Computed values

Crystal & Symmetry & Method & Result \\
\hline
NbPd$_{2}$Te$_{3}$ & P2$_{1}$/m, monoclinic & r2SCAN+rVV10 & electrons per atom (filled shells, Pd 4d) 9.3; band centre from the Fermi level (filled shells, Pd 4d) -3.24 eV; electrons per atom (filled shells, Nb 4d) 4.2; band centre from the Fermi level (filled shells, Nb 4d) -2.56 eV; electrons per atom (filled shells, Te 5s) 1.8; band centre from the Fermi level (filled shells, Te 5s) -11.42 eV \\
Ag$_{2}$La$_{3}$Zn$_{2}$ & Immm, orthorhombic & r2SCAN & electrons per atom (filled shells, La 5d) 2.5; band centre from the Fermi level (filled shells, La 5d) -1.58 eV; electrons per atom (filled shells, La 4f) 0.1; band centre from the Fermi level (filled shells, La 4f) -1.37 eV; electrons per atom (filled shells, Ag 4d) 9.7; band centre from the Fermi level (filled shells, Ag 4d) -5.15 eV \\
CuHfPt$_{6}$ & P4/mmm, tetragonal & r2SCAN & electrons per atom (filled shells, Hf 5d) 2.9; band centre from the Fermi level (filled shells, Hf 5d) -3.80 eV; electrons per atom (filled shells, Pt 5d) 8.9; band centre from the Fermi level (filled shells, Pt 5d) -3.49 eV; electrons per atom (filled shells, Cu 3d) 9.8; band centre from the Fermi level (filled shells, Cu 3d) -2.05 eV \\
As$_{2}$PSbZr$_{4}$ & P-6m2, hexagonal & r2SCAN & electrons per atom (filled shells, As 4s) 1.5; band centre from the Fermi level (filled shells, As 4s) -12.07 eV; electrons per atom (filled shells, As 4p) 3.7; band centre from the Fermi level (filled shells, As 4p) -4.12 eV; electrons per atom (filled shells, P 3p) 3.9; band centre from the Fermi level (filled shells, P 3p) -3.51 eV \\